Simulation summary

DFT-r2SCAN predicts that BaZn3O4 (space group #20) has a unit cell volume of 500.8 Å³ and a number of formula units Z of 4.
DFT (LDA) gives KI2 (space group #166) a unit cell volume (hexagonal axes, Z = 6) of 872.1 Å³.
DFT-r2SCAN predicts that K3Co2F9 (space group #164) has a unit cell volume of 200.3 Å³, a number of formula units Z of 1 and a volume per atom of 14.31 Å³.
DFT (LDA) gives AlN (space group F-43m) a unit cell volume of 81.71 Å³ and a number of formula units Z of 4.
DFT-r2SCAN gives MnBeSi (space group #44) a unit cell volume (6 atoms) of 61.74 Å³.
Hartree-Fock predicts that SrZnBiF (space group #129) has a unit cell volume of 201.8 Å³, a number of formula units Z of 2 and a volume per atom of 25.22 Å³.
PET-MAD-S 1.6 (machine-learned potential) gives Ti2C (space group #164) a unit cell volume (Z = 1) of 39.69 Å³.
r2SCAN+rVV10 predicts that WPtIn4 (space group #22) has a unit cell volume of 461.5 Å³ and a number of atoms in the cell of 24.
r2SCAN+U+rVV10 predicts that Cr2MoO8 (space group #8) has a unit cell volume of 289.7 Å³, a number of atoms in the cell of 22 and a volume per atom of 13.17 Å³.
DFT-HSE06 predicts that Ag4Sn (space group #87) has a unit cell volume (Z = 2) of 187.6 Å³.
DFT-PBEsol predicts that CoAl3 (space group #63) has a unit cell volume of 215.5 Å³ and a number of atoms in the cell of 16.
DFT-HSE06 predicts that NbPd3 (space group #69) has a unit cell volume (Z = 4) of 242.0 Å³ and a volume per atom of 15.12 Å³.